First-principles data

formula & symmetry & method & result \\
\hline
Fe$_7$Rh & Im-3m & r²SCAN & mean Bader basin volume V$_{Bader}$ of Fe 11.6 Å3; mean Bader basin volume V$_{Bader}$ of Rh 16.3 Å3 \\
Bi$_8$INi$_8$S & P4 & r²SCAN & mean Bader basin volume V$_{Bader}$ of Ni 12.1 Å3; mean Bader basin volume V$_{Bader}$ of Bi 31.3 Å3; mean Bader basin volume V$_{Bader}$ of S 13.2 Å3; mean Bader basin volume V$_{Bader}$ of I 53.1 Å3 \\
As$_3$Sc$_4$Te & Cmmm & r²SCAN & mean Bader basin volume V$_{Bader}$ of Sc 11.4 Å3; mean Bader basin volume V$_{Bader}$ of As 31.0 Å3; mean Bader basin volume V$_{Bader}$ of Te 34.9 Å3 \\
Al$_2$AuRh & Amm2 & r²SCAN & mean Bader basin volume V$_{Bader}$ of Rh 23.8 Å3; mean Bader basin volume V$_{Bader}$ of Au 24.8 Å3; mean Bader basin volume V$_{Bader}$ of Al 6.3 Å3 \\
CuPd$_2$Zr$_2$ & P4/mbm & r²SCAN & mean Bader basin volume V$_{Bader}$ of Zr 14.3 Å3; mean Bader basin volume V$_{Bader}$ of Pd 21.7 Å3; mean Bader basin volume V$_{Bader}$ of Cu 18.5 Å3 \\
Se$_3$Sr$_2$Y & P-3m1 & r2SCAN+rVV10 & mean Bader basin volume V$_{Bader}$ of Sr 19.0 Å3; mean Bader basin volume V$_{Bader}$ of Y 16.7 Å3; mean Bader basin volume V$_{Bader}$ of Se 37.0 Å3 \\
Br$_7$In$_4$ & C2/c & r2SCAN+rVV10 & mean Bader basin volume V$_{Bader}$ of In 26.9 Å3; mean Bader basin volume V$_{Bader}$ of Br 37.9 Å3 \\
F$_4$Hg$_2$Pd & Immm & r2SCAN+rVV10 & mean Bader basin volume V$_{Bader}$ of Hg 23.5 Å3; mean Bader basin volume V$_{Bader}$ of Pd 21.0 Å3; mean Bader basin volume V$_{Bader}$ of F 13.1 Å3 \\
NpRb$_2$Te$_4$Y & P2/m & r2SCAN+rVV10 & mean Bader basin volume V$_{Bader}$ of Rb 29.8 Å3; mean Bader basin volume V$_{Bader}$ of Y 16.9 Å3; mean Bader basin volume V$_{Bader}$ of Np 24.0 Å3; mean Bader basin volume V$_{Bader}$ of Te 50.5 Å3 \\
UO2(H3PO2)(H2PO2)2 & P212121 & r²SCAN & mean Bader basin volume V$_{Bader}$ of U 14.4 Å3; mean Bader basin volume V$_{Bader}$ of H 8.5 Å3; mean Bader basin volume V$_{Bader}$ of P 4.8 Å3; mean Bader basin volume V$_{Bader}$ of O 17.1 Å3 \\
LaSeSrTe & R3m & r2SCAN+rVV10 & mean Bader basin volume V$_{Bader}$ of Sr 19.8 Å3; mean Bader basin volume V$_{Bader}$ of La 24.5 Å3; mean Bader basin volume V$_{Bader}$ of Te 45.6 Å3; mean Bader basin volume V$_{Bader}$ of Se 37.7 Å3 \\
Ca3Rh6Ge5 & Pmmn & r²SCAN & mean Bader basin volume V$_{Bader}$ of Ca 13.1 Å3; mean Bader basin volume V$_{Bader}$ of Rh 20.2 Å3; mean Bader basin volume V$_{Bader}$ of Ge 18.1 Å3 \\
GaPd$_2$Pt$_8$ & C2/m & r²SCAN & mean Bader basin volume V$_{Bader}$ of Pd 14.0 Å3; mean Bader basin volume V$_{Bader}$ of Pt 16.0 Å3; mean Bader basin volume V$_{Bader}$ of Ga 9.9 Å3 \\
NaNiPS$_4$ & I4/mcm & r²SCAN & mean Bader basin volume V$_{Bader}$ of Na 10.4 Å3; mean Bader basin volume V$_{Bader}$ of Ni 15.0 Å3; mean Bader basin volume V$_{Bader}$ of P 10.2 Å3; mean Bader basin volume V$_{Bader}$ of S 29.4 Å3 \\
HfTa$_4$W & C2/m & r²SCAN & mean Bader basin volume V$_{Bader}$ of Hf 15.6 Å3; mean Bader basin volume V$_{Bader}$ of Ta 18.4 Å3; mean Bader basin volume V$_{Bader}$ of W 20.3 Å3 \\
MgAg6Ga & P-1 & r²SCAN & mean Bader basin volume V$_{Bader}$ of Mg 6.7 Å3; mean Bader basin volume V$_{Bader}$ of Ag 20.1 Å3; mean Bader basin volume V$_{Bader}$ of Ga 16.8 Å3 \\
monoclinic barium cerium cobalt oxide (Ba₂CeCo₂O₆) & C2/m, #12 & r2SCAN+U & mean Bader basin volume V$_{Bader}$ of Ba 24.2 Å3; mean Bader basin volume V$_{Bader}$ of Ce 15.7 Å3; mean Bader basin volume V$_{Bader}$ of Co 12.7 Å3; mean Bader basin volume V$_{Bader}$ of O 15.2 Å3 \\
C4H4N6O4 & P21/c & r2SCAN+rVV10 & mean Bader basin volume V$_{Bader}$ of C 6.4 Å3; mean Bader basin volume V$_{Bader}$ of H 2.6 Å3; mean Bader basin volume V$_{Bader}$ of O 15.4 Å3; mean Bader basin volume V$_{Bader}$ of N 12.3 Å3 \\
BiPd$_3$Sb$_2$ & Cmcm & r²SCAN & mean Bader basin volume V$_{Bader}$ of Pd 18.9 Å3; mean Bader basin volume V$_{Bader}$ of Bi 24.8 Å3; mean Bader basin volume V$_{Bader}$ of Sb 23.1 Å3 \\
MgMn$_4$O$_8$ & Pc & r2SCAN+U & mean Bader basin volume V$_{Bader}$ of Mg 5.4 Å3; mean Bader basin volume V$_{Bader}$ of Mn 7.4 Å3; mean Bader basin volume V$_{Bader}$ of O 13.5 Å3 \\
FeMnPt$_2$ & Cmmm & r²SCAN & mean Bader basin volume V$_{Bader}$ of Mn 9.9 Å3; mean Bader basin volume V$_{Bader}$ of Fe 10.2 Å3; mean Bader basin volume V$_{Bader}$ of Pt 18.5 Å3 \\
AuCa$_2$Zn & P2$_1$/m & r²SCAN & mean Bader basin volume V$_{Bader}$ of Ca 15.9 Å3; mean Bader basin volume V$_{Bader}$ of Au 39.7 Å3; mean Bader basin volume V$_{Bader}$ of Zn 31.2 Å3 \\
Al$_2$Ga$_2$Sn & P4/mbm & r²SCAN & mean Bader basin volume V$_{Bader}$ of Ga 20.9 Å3; mean Bader basin volume V$_{Bader}$ of Al 14.7 Å3; mean Bader basin volume V$_{Bader}$ of Sn 24.3 Å3 \\
AuGe$_3$Sr$_2$ & Fmmm & r²SCAN & mean Bader basin volume V$_{Bader}$ of Sr 19.8 Å3; mean Bader basin volume V$_{Bader}$ of Au 30.4 Å3; mean Bader basin volume V$_{Bader}$ of Ge 26.7 Å3 \\